DFT results

Task: estimate the HSE result for Ge₆O₈Si (F4̄3m, No. 216) (fixed Sn₆SiO₈ cell).
Answer: theoretical min. direct gap 3.961 eV

Task: estimate the r²SCAN result for Ca₂LaPt₃ (Cmmm, No. 65).
Answer: optical reflectivity R at 450 nm 47 %, optical reflectivity R at 550 nm 59 %, optical reflectivity R at 633 nm 60 % and optical reflectivity R at 650 nm 60 %

Task: estimate the r²SCAN result for a V(O)⁰ center in AlBiO₃ (R3m, No. 160) (O-rich conditions) (remark: Another defect let the crystal relax to a form that is 3 meV per atom lower, so the crystal is unstable at 0 K, and these numbers are for the undistorted form).
Answer: unrelaxed formation energy E_f 5.77 eV and total moment difference (final − initial) 0.0 Bohr magnetons

Q: What does HSE give for a (100) surface slab of Al₂Ga₂Mn₃ (ca. 8 Å thick, in the ordered crystal's own setting, outermost Al sites occupied by Tl)?
A: The net magnetization is 1.48 Bohr magnetons per atom.